With DFT (PBE), we obtain for Ni3Sb (Pm-3m) a cell volume V (Z = 1) of 51.95 Å³ and a volume per atom of 12.99 Å³.

Calculations on tetragonal hafnium niobium titanium oxide Hf2NbTiO8 (No. 115) with MACE-MPA-0 (machine-learned potential) yield a cell volume of 131.3 Å³, a number of formula units Z of 1 and a volume per atom of 10.94 Å³.

Calculations on monoclinic In4S5Se (No. 5) with DFT-LDA yield a unit cell volume of 438.9 Å³, a number of formula units Z of 2 and a volume per atom of 21.94 Å³.

Calculations on Ni4SnGe3 (Pmn21) with r2SCAN meta-GGA yield a volume of the unit cell of 225.8 Å³ and a number of atoms in the cell of 16.

Calculations on orthorhombic Ga2SeS (No. 31) with PET-OMat-S+D3(BJ) (machine-learned potential) yield a volume of the unit cell of 368.4 Å³, a number of formula units Z of 4 and a volume per atom of 23.02 Å³.

With DFT (PBEsol), we obtain for In4AsP3S4 (Cm) a conventional cell volume of 487.7 Å³ and a number of formula units Z of 2.

Calculations on trigonal Hf2N2Te (No. 164) with SevenNet-0 (machine-learned potential) yield a unit cell volume (5 atoms) of 81.88 Å³.

Calculations on tetragonal barium yttrium copper oxide Ba2YCu3O8 (No. 123) with PET-OMat-S (machine-learned potential) yield a volume of the conventional unit cell (14 atoms) of 179.0 Å³.

Calculations on orthorhombic SbGaP2 (No. 59) with DFT (PBEsol) yield a unit cell volume (8 atoms) of 151.4 Å³ and a volume per atom of 18.92 Å³.

Calculations on tetragonal Ni4GeSi (No. 123) with DFT (PBEsol) yield a cell volume V of 75.49 Å³ and a number of atoms in the cell of 6.

Calculations on orthorhombic SrMg2Ag intermetallic (No. 63) with DFT (PBEsol) yield a unit cell volume of 418.3 Å³ and a number of atoms in the cell of 16.

With r2SCAN+SOC, we obtain for ScZrZn4Ga2 (P-6m2) a unit cell volume of 133.4 Å³ and a number of atoms in the cell of 8.

Calculations on tetragonal lithium zirconium sulfide Li4ZrS4 (No. 121) with DFT (PBEsol) yield a unit cell volume (Z = 2) of 385.7 Å³.

With DFT (PBEsol), we obtain for hexagonal copper aluminum germanide Cu6AlGe (No. 187) a cell volume (Z = 1) of 96.86 Å³.

With DFT (PBEsol), we obtain for orthorhombic scandium tantalate (ScTaO4) (No. 65) a unit cell volume of 142.0 Å³ and a number of formula units Z of 2.

With LAK, we obtain for hexagonal PdSn intermetallic (No. 194) a conventional cell volume (Z = 2) of 86.27 Å³.

With PET-OMAD-S (machine-learned potential), we obtain for trigonal Na2BeGeP2 (No. 156) a volume of the conventional unit cell (6 atoms) of 116.2 Å³.

Calculations on trigonal barium nickel tantalate (Ba3NiTa2O9) (No. 164) with HSE06 hybrid DFT yield a unit-cell volume (Z = 1) of 203.1 Å³ and a volume per atom of 13.54 Å³.

Calculations on triclinic Si5P4H10 (No. 1) with r2SCAN meta-GGA yield a volume of the conventional unit cell of 341.4 Å³, a number of formula units Z of 1 and a volume per atom of 17.97 Å³.

With HSE06 hybrid DFT, we obtain for orthorhombic Mo2Sn3Pb intermetallic (No. 42) a volume of the conventional unit cell of 501.5 Å³ and a number of atoms in the cell of 24.

Calculations on double perovskite Ca2AlTaO6 with DFT-LDA yield a unit cell volume of 213.4 Å³ and a number of formula units Z of 2.

Calculations on rhombohedral Sn4S5Te3 (No. 160) with DFT (PBE) yield a unit-cell volume (hexagonal axes) of 1024 Å³, a number of atoms in the cell of 36 and a volume per atom of 28.46 Å³.

With GFN1-xTB (tight binding), we obtain for tetragonal In3PAs2 (No. 119) a volume of the unit cell of 330.3 Å³ and a number of atoms in the cell of 12.

With DFT (PBEsol), we obtain for orthorhombic vanadium tungsten oxide V4WO13 (No. 25) a cell volume (Z = 1) of 228.8 Å³.